We ran PW91 on PbGeSe2 in P4/mmm and found that its volume of the unit cell is 107.0 Å³ and its number of formula units Z is 1.
We ran r2SCAN on Eu2SiO4 in Cmcm and found that its volume of the unit cell is 415.0 Å³, its number of atoms in the cell is 28 and its volume per atom is 14.82 Å³.
We ran PBEsol on ordered InSb0.5As0.5 in I-42d and found that its volume of the unit cell is 500.2 Å³ and its number of atoms in the cell is 16.
We ran r2SCAN on AgHg2GaTe4 in P-4m2 and found that its volume of the unit cell (8 atoms) is 269.1 Å³.
We ran PBE on Cr2Si in P-3m1 (remark: doubtful) and found that its volume of the unit cell (Z = 2) is 71.50 Å³.
When Sn2Ge2RuP4 in P1 is calculated with PBEsol, the volume of the unit cell (Z = 1) is 177.7 Å³ and the volume per atom is 19.75 Å³.
When Sn3Ge7Pb2 in Cm is calculated with rev-vdW-DF2, the volume of the unit cell is 727.4 Å³, the number of formula units Z is 2 and the volume per atom is 30.31 Å³.
We ran SOGGA11-X on OsIn2 in Fddd and found that its volume of the unit cell (24 atoms) is 439.1 Å³.